Simulation summary

K2Ga3 [I4/mmm, #139]
functional: r2SCAN
calculated minimum direct band gap: 0.66 eV

V13Mo2 [P-1]
functional: r2SCAN
on-site magnetic moment m_Mo: -0.05 μB

cubic KCl (100)/cubic GaSb (100) stack
functional: r²SCAN+rVV10 with HSE06 band edges
Ev(film) - Ev(substrate): -4.21 eV
Ec(film) - Ec(substrate): 1.77 eV

RaCeBr4 [C2/c, #15]
functional: r²SCAN+U
occupation n_5d per Ce atom: 1.6
Ce 5d-band center vs. VBM (occupied states): -3.86 eV
occupation n_4f per Ce atom: 1.4
Ce 4f-band center vs. VBM (occupied states): -0.98 eV
occupation n_4p per Br atom: 5.6
Br 4p-band center vs. VBM (occupied states): -5.39 eV

Y4N3 [R-3m, #166]
functional: r²SCAN+rVV10
remark: metallic, and in good metals electrons carry most of the heat
κe at 300 K (Wiedemann–Franz, PBEsol): 31 W m-1 K-1
bulk/shear modulus ratio: 1.81
speed of sound (longitudinal): 6.09 km/s
vt: 3.43 km/s
average sound speed v_avg: 3.82 km/s
Debye temperature TD: 440 K
minimum lattice contribution to the thermal conductivity: 1.1 W m-1 K-1

Nb2MoGa2 [P4/mbm, #127], neutral interstitial H, 30-atom cell
functional: r2SCAN
electronic density of states near the Fermi level (within about 0.4 eV): 0.416 states/eV per atom

Ba3W2O9 [R-3c]
functional: r2SCAN
average phonon frequency of the Ba atoms: 92 cm-1
average phonon frequency of the W atoms: 187 cm-1
average phonon frequency of the O atoms: 427 cm-1

V5RuGa2 [P-4m2]
functional: r2SCAN
ε1 at 633 nm: -0.48
imaginary part of the dielectric constant at a wavelength of 633 nm: 31

MgAl4O7 [C2/c], electrons
functional: HSE06 + spin-orbit coupling
maximum S²σ/τ at 300 K: 2.7 ×10¹⁰ W/(m K² s)
maximum S²σ/τ at 600 K: 7.4 ×10¹⁰ W/(m K² s)
maximum S²σ/τ at 900 K: 13 ×10¹⁰ W/(m K² s)

P4/mbm Hf3Ge2(110) on P41212 MgAs4(101)
functional: r²SCAN+rVV10
minimum distance across the interface d_min: 2.35 angstrom
interface dipole: 0.17 eV

ZrOSe [P4/nmm, #129]
functional: r2SCAN
electron effective mass: 0.44 m_e

amorphous Sb27Ga17Te50Se6
functional: r²SCAN+rVV10
remark: a learned potential made the glass
specific heat capacity in the harmonic approximation at 100 K: 0.176 J/g·K
specific heat capacity in the harmonic approximation at 150 K: 0.198 J/g·K
specific heat capacity in the harmonic approximation at 200 K: 0.207 J/g·K
specific heat capacity in the harmonic approximation at 250 K: 0.211 J/g·K
specific heat capacity in the harmonic approximation at 300 K: 0.214 J/g·K
specific heat capacity in the harmonic approximation at 400 K: 0.217 J/g·K